First-principles data

* Cu2ZrGeS4 (Cm): r2SCAN unit-cell volume 296.8 Å³, number of atoms in the cell 16, volume per atom 18.55 Å³
* NaInOSe (Pmc21): r2SCAN unit-cell volume (Z = 2) 184.6 Å³
* Cr3MnLi4O8 (C2/m, monoclinic): r2SCAN+U unit-cell volume 282.6 Å³, number of atoms in the cell 32
* PtY4Te (Pnma, orthorhombic): r2SCAN unit-cell volume 645.4 Å³, number of atoms in the cell 24, volume per atom 26.89 Å³
* Pd3Ti2 (Cmcm, orthorhombic): MEAM (force field) unit-cell volume 305.9 Å³, number of atoms in the cell 20, volume per atom 15.30 Å³
* La3In2Ge4 (C2/m): PET-OMAD-S (machine-learned potential) unit-cell volume 442.0 Å³, number of formula units Z 2, volume per atom 24.56 Å³
* spinel Al2ZnSe4: r2SCAN unit-cell volume (Z = 8) 1187 Å³
* In2SSe2 (Imm2): r2SCAN unit-cell volume 290.1 Å³, number of atoms in the cell 10